Calculated properties

Formula  Space group  Method  Remark  Result
orthorhombic CdZn₄S₂Se₃  No. 44  Stillinger-Weber (force field)  -  shear modulus (Hill average) 33.57 GPa; Young's modulus (Hill average) 87.15 GPa; Poisson's ratio (Hill average) 0.298; longitudinal speed of sound in a polycrystal 4.853 km/s; transverse speed of sound in a polycrystal 2.603 km/s; elastic Debye temperature 306.0 K
a-La–Ga–Nb–O (15.9 at.% La, 13.7 at.% Ga, 7.4 at.% Nb and 63 at.% O)  -  r²SCAN+rVV10  a learned potential made the glass  density 5.57 g/cm³
tetragonal Cu₂InGaTe₄  No. 82  r²SCAN+SOC  The undoped crystal's own electrons and holes change the coefficient by 10 μV/K or more up to 10¹⁸ per cm³ at 600 K and up to 10¹⁹ at 900 K, and the second set's often at heavier doping and lower temperature too. Those values, of which some even have their sign reversed, hang on the gap, and on giving electrons and holes the same relaxation time. r2SCAN usually makes a gap too narrow. HSE06 gives these bands a gap of 1.00 eV  undoped Seebeck coefficient with scattering by density of states (300 K) -778 μV/K; undoped Seebeck coefficient with scattering by density of states (600 K) -386 μV/K; undoped Seebeck coefficient with scattering by density of states (900 K) -261 μV/K
hexagonal Hf₆Si₂P  No. 189  PBEsol  -  formation energy -0.86 eV per atom